Computed values

Crystal & Space group & Functional & Result \\
\hline
Li$_2$Co$_2$(SO$_4$)$_3$ & Fmm2, #42 & r2SCAN+U & D$_{calc}$ 3.38 g/cm3; energy above the lowest-energy combination of other phases 23 meV/atom \\
cerium cobalt protactinium oxide CeCoPa$_2$O$_8$ & I4/mmm, #139 & r2SCAN+U & D$_{calc}$ 8.69 g/cm3 \\